Computed values

We ran r²SCAN on AlZn₄Ag₅ [#123] and found that its energy above hull is 26 meV/atom, its cohesive energy is 2.41 eV/atom, its states at Fermi level is 0.22 per eV per atom, its unenhanced Sommerfeld coefficient is 5.3 mJ/(mol K²) and its density is 8.81 g/cm³.
When beryllium aluminate (BeAl2O4) [#227] is calculated with r2SCAN, harmonic, at constant volume, the harmonic heat capacity at 298 K by r2SCAN is 105.0 J/(mol K). When BeAl2O4 (Pnma) is measured, the heat capacity is 106 J/(mol K) (298.78 K).
We ran PBEsol+DMFT on Al₃PtRu₂ [#123] and found that its electronic heat capacity coefficient γ is 5.568 mJ/(mol K²).
When Al₆WGe [#200] is calculated with r²SCAN, the energy above hull is 50 meV/atom, the cohesive energy is 4.26 eV/atom, the states at Fermi level is 0.31 per eV per atom, the unenhanced Sommerfeld coefficient is 5.84 mJ/(mol K²), the density is 5.57 g/cm³ and the formation energy with spin-orbit coupling is -0.078 eV/atom.
When Ni₅Nb [#65] is calculated with r²SCAN, the energy above hull is 37 meV/atom, the cohesive energy is 5.10 eV/atom, the states at Fermi level is 0.76 per eV per atom, the unenhanced Sommerfeld coefficient is 10.74 mJ/(mol K²) and the density is 9.29 g/cm³.
When melt-quenched amorphous Si₂₃As₁₈Se₄₁Te₁₈ is calculated with r2SCAN+rVV10 (remark: a learned potential made the glass), the vibrational entropy at 300 K is 4.57 k_B per atom and the zero-point energy is 33.8 meV/atom.
We ran r2SCAN+rVV10 on Bi₂ZnNaRb₂ [#72] and found that its energy above hull is 49 meV/atom, its cohesive energy is 1.98 eV/atom, its states at Fermi level is 0.56 per eV per atom, its unenhanced Sommerfeld coefficient is 7.92 mJ/(mol K²), its density is 5.25 g/cm³ and its formation energy with spin-orbit coupling is -0.423 eV/atom.
When AlGa₄Rh [#140] is calculated with r²SCAN, the energy above hull is 27 meV/atom, the cohesive energy is 3.76 eV/atom, the states at Fermi level is 0.42 per eV per atom, the unenhanced Sommerfeld coefficient is 6.00 mJ/(mol K²) and the density is 6.87 g/cm³.
When Pd₃VSe₄ [#215] is calculated with PBEsol+DMFT, the electronic heat capacity coefficient γ is 34.752 mJ/(mol K²).
We ran PBEsol+DMFT on GaTiSc₂C [#123] and found that its electronic heat capacity coefficient γ is 6.600 mJ/(mol K²).
When GaNi [#191] is calculated with r²SCAN, the energy above hull is 0.0 meV/atom, the cohesive energy is 4.15 eV/atom, the states at Fermi level is 0.37 per eV per atom, the unenhanced Sommerfeld coefficient is 1.72 mJ/(mol K²) and the density is 7.69 g/cm³.
We ran r²SCAN on Bi₈Ni₈SI [#75] and found that its energy above hull is 1 meV/atom, its cohesive energy is 3.45 eV/atom, its states at Fermi level is 0.52 per eV per atom, its unenhanced Sommerfeld coefficient is 22.0 mJ/(mol K²), its density is 9.23 g/cm³ and its formation energy with spin-orbit coupling is -0.087 eV/atom.